Calculated properties

crystal  space group  method  remark  magnetic moment [μB/formula unit]
hexagonal UPt4B  P6/mmm  DFT (r2SCAN)  doubtful: the cells may be in different spin or electronic states, so their differences needn't come from the stated change; another spin order may be lower  2.38
TiV2NbO8  Cmmm  DFT (PBEsol)  another spin order may be lower  2.98
cubic ScMnFeAl  F-43m  DFT (r2SCAN)  -  3.0
MoTe2  P-62c  vdW-DF-cx  -  0.00
rhombohedral Li2RuWO6  R3  r2SCAN+U  -  2.0
Hf2MnSe3S3  Cm  DFT (LDA)  another spin order may be lower  3.00
monoclinic Mg3FeSi4O12  Pm  r2SCAN+U  the magnetic order is undecided  0.00
FeRuS2  P-4m2  r2SCAN+rVV10  -  0.00
BaSb2S4  C2/m  r2SCAN+rVV10  -  0.00
hexagonal CoNi6Sn  P-6m2  DFT (r2SCAN)  -  5.02
BaRuF5  P21/c  DFT (r2SCAN)  the magnetic order is undecided  0.00
orthorhombic Ti2MnFePt4  Cmmm  PBEsol+SOC  another spin order may be lower  5.79
Mn2Co  I4/mmm  DFT (r2SCAN)  -  0.00
tetragonal FeCoNi  I4mm  DFT (LDA)  -  4.81
tetragonal AgCuHgGeTe4  I-4  DFT (r2SCAN)  -  0.00
tetragonal Li2HgSiTe4  I-42m  hybrid DFT (HSE06)  -  0.00